DFT results

Formula	Symmetry	System	Method	Magnetic ions' share of the states at the poorer edge of the gap by DMFT, taken as 0 if there is no gap or a wide band sets it [%]
Ni3Pd5Ag	I4mm	double counting: fixed, bands: r2scan, kelvin: 600	r²SCAN+DMFT at 600 K with a fixed double counting	0.00
intermetallic TiNbFe2	No. 225	double counting: fixed, bands: pbesol, kelvin: 600	PBEsol+DMFT at 600 K with a fixed double counting	0.00
chromium boride Cr5B3	No. 140	-	r²SCAN+DMFT at 600 K with a fixed double counting	0.00
intermetallic V2Al	No. 69	-	r²SCAN+DMFT at 600 K with a fixed double counting	0.00
intermetallic Co2PdGa3	No. 164	double counting: fixed, bands: pbesol, kelvin: 600	PBEsol+DMFT at 600 K with a fixed double counting	0.00
intermetallic Fe3Co5	No. 65	-	r²SCAN+DMFT at 600 K with a fixed double counting	0.00
TiTa4Se2S6	No. 194	double counting: fixed, bands: pbesol, kelvin: 600	PBEsol+DMFT at 600 K with a fixed double counting	0.00
lithium iron cobalt germanide Li8FeCo7Ge8	No. 115	double counting: fixed, bands: r2scan, kelvin: 600	r²SCAN+DMFT at 600 K with a fixed double counting	0.00